Formula & Space group & Theory & Remark & Result & expt. \\
\hline
amorphous Co$_{40}$Fe$_{26}$B$_{34}$ & - & DFT-r2SCAN & a learned potential made the glass & density 7.569 g/cc; mean coordination 11.88; average bond length 2.351 angstrom; formation energy E$_{f}$ -0.043 eV/atom & - \\
Ca$_{4}$Fe$_{9}$O$_{17}$ & #1 & r²SCAN+U+rVV10 & - & density 4.44 g/cc; E$_{hull}$ (compound itself excluded from the hull) 26 meV per atom; total DOS at the Fermi energy 0.10 per eV per atom & - \\
double perovskite Ca$_{2}$FeO$_{6}$Sb & - & r²SCAN+U & - & density 5.03 g/cc; E$_{hull}$ (compound itself excluded from the hull) -19 meV per atom & - \\
borane trimethylamine complex & #14 & r²SCAN+rVV10 & - & density 0.90 g/cc & - \\
ordered InAs$_{0.25}$P$_{0.75}$ & #121 & DFT-r2SCAN & - & density 4.93 g/cc; E$_{hull}$ (compound itself excluded from the hull) 3 meV per atom; cohesive energy (E$_{coh}$) 3.21 eV/atom & - \\
PbPtF6 & R-3m & DFT-r2SCAN & - & density 7.876 g/cc; mean nearest-neighbour distance 2.045 angstrom; unit-cell edge length a 7.284 angstrom; cell parameter along the c axis 7.107 angstrom; mean bond length between the Pt site and its 6 nearest neighbours 1.950 angstrom & density = 7.98 g/cm³ (BaGeF6 type, powder), a = 7.23, c = 7.07 Å (BaGeF6 type, powder) \\
AgNb31N32 & Pm-3m & DFT-r2SCAN & - & density 8.27 g/cc; E$_{hull}$ (compound itself excluded from the hull) 264 meV per atom; cohesive energy (E$_{coh}$) 6.58 eV/atom; total DOS at the Fermi energy 0.48 per eV per atom & - \\
TbInSiO$_{5}$ & P2$_{1}$/c, No. 14 & DFT-r2SCAN & - & density 6.58 g/cc; E$_{hull}$ (compound itself excluded from the hull) 21 meV per atom & - \\
F$_{2}$Mg$_{3}$O$_{10}$S$_{6}$Si$_{4}$W$_{3}$ & #1 & r²SCAN+rVV10 & - & density 4.82 g/cc; E$_{hull}$ (compound itself excluded from the hull) 9 meV per atom; cohesive energy (E$_{coh}$) 5.99 eV/atom & - \\
amorphous 50.7HfO$_{2}$·20.4Nb$_{2}$O$_{5}$·20.4Y$_{2}$O$_{3}$·8.5SiO$_{2}$ & - & r²SCAN+rVV10 & a learned potential made the glass & density 6.52 g/cc & - \\
amorphous 79SiO$_{2}$·21TiO$_{2}$ & - & r²SCAN+rVV10 & a learned potential made the glass & density 2.419 g/cc; Young's modulus 60.822 GPa; average cation coordination number 4.080; average bond length 1.667 angstrom; formation energy E$_{f}$ -3.013 eV/atom & - \\
Ba$_{2}$PbS$_{3}$ & #164 & DFT-r2SCAN & - & density 5.174 g/cc; mean nearest-neighbour distance 3.119 angstrom; unit-cell edge length a 4.450 angstrom; cell parameter along the c axis 10.82 angstrom; mean bond length between the Ba site and its 6 nearest neighbours 3.176 angstrom & - \\
amorphous Ge$_{29}$As$_{26}$Te$_{15}$Se$_{30}$ & - & r²SCAN+rVV10 & a learned potential made the glass & density 4.798 g/cc; Young's modulus 23.021 GPa; mean coordination 2.840; average bond length 2.490 angstrom; formation energy E$_{f}$ -0.032 eV/atom & - \\
B$_{4}$Co$_{4}$Pr & #86 & DFT-r2SCAN & - & density 7.41 g/cc & - \\
zinc hexathiohypodiphosphate & #148 & r²SCAN+rVV10 & - & density 3.25 g/cc; E$_{hull}$ (compound itself excluded from the hull) -3 meV per atom; cohesive energy (E$_{coh}$) 3.42 eV/atom & Zn2P2S6 (monoclinic, C2/m): density = 3.24 g/cm³ (calculated from X-ray cell) \\
Ga$_{3}$In$_{2}$La$_{3}$O$_{12}$ & #230 & DFT-r2SCAN & - & density 6.39 g/cc; E$_{hull}$ (compound itself excluded from the hull) -23 meV per atom; cohesive energy (E$_{coh}$) 5.67 eV/atom & - \\